Simulation summary

LaN in R3m, rhombohedral was studied in hybrid DFT (HSE06), where its hole Fermi surface complexity factor (HSE06) equals 3.5, its smallest principal hole effective mass (HSE06) equals 0.71 mₑ, its largest eigenvalue of the HSE06 hole effective mass tensor equals 0.75 mₑ, its minimum same-k energy spacing between the topmost valence band and the next near the valence band maximum in HSE06 equals 0.14 eV, its assured HSE06 complexity factor for holes equals 3.5 and its assured m*_DOS,h (HSE06) equals 1.67 mₑ.